Simulation summary

the study of doping limits (r2SCAN, against HSE06's band edges) predicts that Ag6SiO8S (I41/amd, tetragonal) has an n-type Fermi-level limit below EC of -0.51 eV and a p-type dopability limit above the valence band edge of -0.33 eV.

the study of doping limits (r2SCAN, against HSE06's band edges) gives Sr2TaN3 (C2/c) an n-type Fermi-level limit below EC of -0.21 eV.